Compound  observed  Method  Longitudinal acoustic velocity (polycrystalline average) [km/s]  Aggregate shear-wave velocity VS [km/s]  Debye temperature from elastic constants [K]
rock-salt VN  Debye temperature 420 K (B1, calorimetric, computed per mole of metal atoms, not per mole of all atoms, low-temperature specific heat)  SevenNet-l3i5 (machine-learned potential)  7.860  2.562  421.0